Task: estimate the r2SCAN+U result for FeMoO3 (#2).
Answer: stabilization energy of the most stable spin configuration found, collinear or not, relative to the trial's own configuration 0.0 meV per magnetic atom, frozen-geometry noncollinear (NCL) energy gain 0.0 meV per magnetic atom, noncollinear stabilization energy relative to the most stable collinear configuration 0.0 meV per magnetic atom, energy lowering from the most stable planar or collinear to a non-coplanar spin structure 0.0 meV per magnetic atom, energy gain of the most stable spin configuration, collinear or otherwise, over ferromagnetic alignment 71 meV per magnetic atom and magnetization allowing for noncollinear spins 0.00 T